Computed values

Crystal & Space group & Theory & Result \\
\hline
CuMgScS3 & R3m & r2SCAN+rVV10 & cell volume V (hexagonal axes, 18 atoms) 324.2 Å³; volume per atom 18.01 Å³ \\
TiMg2GeO6 & R3 & PBE & cell volume V (hexagonal axes, Z = 3) 309.8 Å³ \\
AlGaPd & F-43m & LDA & cell volume V (12 atoms) 199.1 Å³ \\
Be2Sn2P3Sb & P1 & r²SCAN & cell volume V 173.8 Å³; number of formula units Z 1 \\
ZnZrHf & I4mm & r²SCAN & cell volume V 119.8 Å³; number of formula units Z 2 \\
PHF4 (tetrafluorophosphorane) & Fmm2 & r2SCAN+rVV10 & cell volume V (Z = 4) 287.5 Å³ \\
Hf4CO3 & P4/mmm & mBEEF & cell volume V (Z = 1) 92.79 Å³; volume per atom 11.60 Å³ \\
Cu2NaKSe2 & P-3m1 & HSE06 & cell volume V 134.4 Å³; number of formula units Z 1 \\